DFT results

DFT (PBEsol) run on SnAu2SbBi2 in Cm, #8 finished: lattice constant a = 7.956 Å, lattice constant b = 4.623 Å, lattice constant c = 9.220 Å, density = 10.85 g/cm³, mean distance to the nearest neighbour = 2.850 Å, β of the conventional cell = 108.2 °
r2SCAN meta-GGA run on intermetallic ZrTaNb in I4mm, #107 finished: field gradient Vzz (Zr) = -8.38 ×10²¹ V/m², field gradient's asymmetry (Zr) = 0.00, quadrupole coupling size (Zr) = 35.7 MHz, highest NQR line (Zr) = 10.7 MHz, field gradient Vzz (Ta) = 14.3 ×10²¹ V/m², field gradient's asymmetry (Ta) = 0.00
r2SCAN meta-GGA run on intermetallic BaAu2Ga5 in C2/m, #12 finished: bulk modulus = 67 GPa
r2SCAN meta-GGA run on (011)-oriented CuSiON surface in Pmc2_1, #26 (remark: may be polar) finished: surface energy = 1.77 J/m²
r2SCAN meta-GGA run on calcium lanthanum rhodium oxide Ca3LaRhO6 in R-3c, #167 finished: electron density of states mass = 14 m_e, effective density of conduction states at 300 K = 1.3e+21 per cm³, distance to the next conduction band = 0.00 eV, hole mass = 3.3 m_e, hole density of states mass = 6.8 m_e, effective density of valence states at 300 K = 4.4e+20 per cm³
r2SCAN+rVV10 run on intermetallic Li2SrCaBi2 in P-3m1, #164 finished: energy above hull = 12 meV/atom, cohesive energy = 3.06 eV/atom, density = 5.69 g/cm³, formation energy with spin-orbit coupling = -0.952 eV/atom
r2SCAN+rVV10 run on scandium aluminum chloride ScAlCl6 in C2, #5 finished: electron mass within layers = 4.5 m_e, electron density of states mass = 11 m_e, effective density of conduction states at 300 K = 8.8e+20 per cm³, distance to the next conduction band = 0.11 eV, hole mass = 2.4 m_e, hole mass within layers = 3.9 m_e
r2SCAN meta-GGA run on hafnium silicide Hf2Si in I4/mcm, #140, (001)-plane biaxial strain: +2.4% finished: lowest optical phonon at the zone centre (negative if imaginary) = 105.1 cm⁻¹